At the r²SCAN level, Ba2 Ga1 Ge3 Mg4 (P-4m2) shows an energy above the hull (EAH) of 41 meV atom⁻¹, a cohesive energy (E_coh) of 3.03 eV per atom, a N(EF) of 0.45 per eV per atom, a γ_band of 10.7 mJ/(mol K²) and a volumetric mass density of 4.38 g/cm^3.

According to r²SCAN, Fe1 Ge2 Ho1 (P2_1/m) has an energy above the hull (EAH) of 89 meV atom⁻¹, a N(EF) of 0.46 per eV per atom, a γ_band of 4.36 mJ/(mol K²), a volumetric mass density of 8.44 g/cm^3 and a net non-4f magnetic moment of 0.00 μB per formula unit.

At the r²SCAN level, Al2 Ti1 Zn1 (P4/mmm) shows an energy above the hull (EAH) of 0.0 meV atom⁻¹, a cohesive energy (E_coh) of 3.76 eV per atom, a N(EF) of 0.30 per eV per atom, a γ_band of 2.84 mJ/(mol K²) and a volumetric mass density of 4.62 g/cm^3.

According to PBEsol+DMFT, Ni2PtAl3 (P3m1) has a γel of 8.040 mJ/(mol K²).

At the r²SCAN, harmonic level, Ba3Bi4O12 (Im-3m) shows an edge wavenumber ratio ν_high/ν_low for the first gap in the r2SCAN lattice vibration spectrum (1 in the absence of a gap) of 1.09, a zero-point energy (r2SCAN) of 44.5 meV atom⁻¹ and a r2SCAN vibrational entropy at 298 K of 532 J/(mol K).

According to r²SCAN, Ga1 Rh1 Y4 (C2/c) has an energy above the hull (EAH) of 68 meV atom⁻¹, a cohesive energy (E_coh) of 4.67 eV per atom, a N(EF) of 0.64 per eV per atom, a γ_band of 9.12 mJ/(mol K²) and a volumetric mass density of 5.54 g/cm^3.

At the r²SCAN level, As12 Pr1 Ru4 (Im-3) shows an energy above the hull (EAH) of 1 meV atom⁻¹, a N(EF) of 0.39 per eV per atom, a γ_band of 15.6 mJ/(mol K²) and a volumetric mass density of 7.70 g/cm^3. As measured, it has a Sommerfeld coefficient of 95 mJ/(mol K²) (filled skutterudite, polycrystal, sample may contain impurities).

According to r²SCAN, WNi12Zn3 (P4/mmm) has an energy above the hull (EAH) of 13 meV atom⁻¹, a cohesive energy (E_coh) of 4.38 eV per atom, a N(EF) of 0.59 per eV per atom, a γ_band of 22.1 mJ/(mol K²), a volumetric mass density of 10.09 g/cm^3 and an E_form (SOC) of -0.112 eV per atom.

At the r²SCAN level, Au2 Ba8 Pt3 (C2/m) shows an energy above the hull (EAH) of 37 meV atom⁻¹, a cohesive energy (E_coh) of 3.80 eV per atom, a N(EF) of 0.51 per eV per atom, a γ_band of 15.7 mJ/(mol K²), a volumetric mass density of 6.19 g/cm^3 and an E_form (SOC) of -0.667 eV per atom.

At the r²SCAN level, Ni2PdSb6 (P-31m) shows an energy above the hull (EAH) of 20 meV atom⁻¹, a cohesive energy (E_coh) of 3.41 eV per atom, a N(EF) of 0.36 per eV per atom, a γ_band of 7.56 mJ/(mol K²), a volumetric mass density of 7.96 g/cm^3 and an E_form (SOC) of -0.220 eV per atom.

At the r²SCAN level, ScRuRhSb (F-43m) shows an energy above the hull (EAH) of 87 meV atom⁻¹, a cohesive energy (E_coh) of 5.28 eV per atom, a N(EF) of 0.39 per eV per atom, a γ_band of 3.68 mJ/(mol K²), a volumetric mass density of 9.41 g/cm^3 and an E_form (SOC) of -0.693 eV per atom.

According to r²SCAN, chalcopyrite CuBSe2 (I-42d) has an average linear thermal expansion coefficient at 300 K of 8.926 ×10⁻⁶ K⁻¹, a Grüneisen parameter at 300 K of 1.256, a molar heat capacity at constant pressure and 300 K of 85.92 J/(mol K) and a standard entropy at 298.15 K of 108.40 J/(mol K).

At the PBEsol+DMFT level, Mo4Au3O12 (Im-3) (+1% biaxial strain in the (001) plane) shows a γel of 18.85 mJ/(mol K²).

According to r²SCAN, In1 Ni2 Sc3 (P4/mmm) has an energy above the hull (EAH) of 22 meV atom⁻¹, a cohesive energy (E_coh) of 4.46 eV per atom, a N(EF) of 0.61 per eV per atom, a γ_band of 8.64 mJ/(mol K²) and a volumetric mass density of 5.69 g/cm^3.

According to PET-OMat, harmonic, on a structure that the potential relaxed and DFT didn't, Ir1 Lu1 O4 (Pnnm) has a MLIP ratio of the top to the bottom of the first phonon gap (1 if gapless) of 1.1, a ZPE (MLIP) of 63.4 meV atom⁻¹ and a vibrational contribution to the entropy at T = 298 K (ML potential) of 127.2 J/(mol K).

At the r²SCAN level, Al5 Pd4 Rh1 (P4/mmm) shows an energy above the hull (EAH) of 38 meV atom⁻¹, a cohesive energy (E_coh) of 4.92 eV per atom, a N(EF) of 0.34 per eV per atom, a γ_band of 8.1 mJ/(mol K²) and a volumetric mass density of 7.87 g/cm^3.